Calculated properties

V3CrLi2O8 (C2/c, No. 15) by r²SCAN+U => magnetic ordering (Curie) temperature 89 K, magnetic transition temperature from mean-field theory (MFT) 195 K, Curie–Weiss θ -21 K, energy span of the magnon dispersion 155 meV, spin-wave stiffness coefficient 366 meV Å², exchange stiffness A 1.0 pJ/m
Ca5Sr3 (R-3m, No. 166) by r²SCAN => volume scaling exponent of the magnetic moment 0.36, bulk modulus B 15.0 GPa
TaSc4N5 (Immm, No. 71) by GGA-PBEsol => line resistivity at 8 nm linewidth and 300 K (square cross-section) 28.0 μΩ cm
WTh3N6 (Cmc21, No. 36) by r²SCAN => tungsten electric field gradient (Vzz) -32.0 ×10²¹ V/m², EFG asymmetry (W) 0.20
RbBa4Sb3O (I4/mcm), (101) surface, ending in half a plane of RbBa2 over Sb, from the bulk band edges by HSE06 => surface IP 2.88 eV
CoFeAcB2 (I-4m2, No. 119) by r²SCAN => absolute value of the nuclear quadrupole coupling constant of cobalt 34.9 MHz, highest ν_NQR(Co) 7.48 MHz, boron electric field gradient (Vzz) 1.11 ×10²¹ V/m², EFG asymmetry (B) 0.22, absolute value of the nuclear quadrupole coupling constant of boron 1.09 MHz, highest ν_NQR(B) 0.551 MHz
YAuSO (Cm) by r²SCAN => static dielectric constant κ 10.4
Ga2Y2Ge (C2/m, No. 12) by r²SCAN => cell volume per atom 21.9 Å³ per atom
glassy 69.7Al2O3-13.8B2O3-16.5SiO2 (mol%) by r²SCAN+rVV10 (remark: a learned potential made the glass) => mass density 2.894 g/cm3, tensile modulus 123.399 GPa, cation coordination number (mean) 4.278, mean bond length ⟨d⟩ 1.747 Å, formation energy -3.074 eV atom⁻¹
Pt3MgO8 (R-3m, No. 166), two-dimensional crystal, layer number N = 1 by MACE-MPA-0+D3(BJ) (machine-learned potential) => cleavage energy Ecl 0.36 J/m^2
Hg4Se3Te (R3m) by Stillinger-Weber (force field) => cell volume per atom 29.5 Å³ per atom
Au2Nb5Ta3 (Amm2, No. 38), under an applied pressure of 2 GPa by GGA-PBEsol => cell volume per atom 17.2 Å³ per atom
SrMgS2O8 (P-3m1) by GGA-PBEsol => frequency of the lowest Γ-point optical mode (negative values denote imaginary frequencies) -50.07 cm^-1, average high-frequency dielectric constant 2.549, orientationally averaged refractive index in the long-wavelength limit 1.597, Δn (ne − no) -0.032
Zn2Ba3P4 (C2/m, No. 12) by r²SCAN+rVV10 => mean free path above which phonons carry half of the heat at 300 K (Boltzmann transport, r²SCAN) 33.3 nm, four-phonon scattering rate of heat-carrying phonons normalized to their total rate at 300 K (Boltzmann equation, r2SCAN functional) 5.9 %
cubic lithium sulfide, (110)-oriented surface, slab thickness = 12.0 Å by HSE06@PBE => surface IP 6.10 eV
Sc6IrGe2 (P-62m) by r²SCAN => energy span of the magnon dispersion 296 meV